r2SCAN+SOC predicts that mobile electrons in BaSnS$_{3}$ [#62] (remark: The undoped crystal's own electrons and holes change the coefficient by 10 μV/K or more up to 10¹⁸ per cm³ at 900 K, and the second set's often at heavier doping and lower temperature too. Those values hang on the gap, and on giving electrons and holes the same relaxation time. r2SCAN usually makes a gap too narrow) has a maximum power factor divided by relaxation time at room temperature of 9.9 ×10¹⁰ W/(m K² s), a maximum power factor divided by relaxation time at 600 K of 19 ×10¹⁰ W/(m K² s) and a maximum power factor divided by relaxation time at 900 K of 27 ×10¹⁰ W/(m K² s). r2SCAN+rVV10 predicts that amorphous Hf55Al33Si12 oxide (remark: a learned potential made the glass) has a gravimetric density of 6.790 g/cc, a Young's modulus (Y) of 132.766 GPa, an average number of nearest neighbors per cation of 5.413, an average bond length of 1.976 angstrom and an energy of formation ΔE$_{f}$ of -3.451 eV/atom. DFT-r2SCAN predicts that Hf$_{4}$BN$_{3}$ [#221] has a volumetric mass density of 13.17 g/cc, a decomposition energy (negative if stable) of 0 meV/atom, a cohesion energy of 7.47 eV/atom and a N(E$_{F}$) of 0.26 per eV per atom. r2SCAN with HSE06 band edges predicts that a Mg$_\text{Y}$ center in YSi$_{3}$N$_{5}$ [#19] (optimal growth conditions for forming the defect) (remark: further charges may be stable) has a defect formation enthalpy with the Fermi energy at midgap of 1.52 eV. r2SCAN+rVV10 predicts that C$_{15}$H$_{13}$N$_{3}$O$_{5}$ [#2] has an E above hull of 397 meV/atom, a cohesion energy of 4.97 eV/atom and a volumetric mass density of 1.60 g/cc. r2SCAN+U+rVV10 predicts that RbBiCuBr$_{6}$ [#1] has an E$_{form}$ of -0.93 eV/atom. DFT-r2SCAN predicts that CsCdIBr2 [P4/mmm] has an E$_{form}$ of -1.35 eV/atom. r2SCAN shifted to the HSE06 gap predicts that Ni$_{3}$V$_{2}$Se$_{8}$ [#55] has a theoretical absorption onset relative to the band gap of 0.19 eV, an energy at which direct absorption first reaches 10 per micrometre of 0.98 eV, a direct optical absorption coefficient α at λ = 589 nm of 38 per μm and an ideal solar cell efficiency η (thickness L = 0.5 μm, direct absorption) of 17.6 %.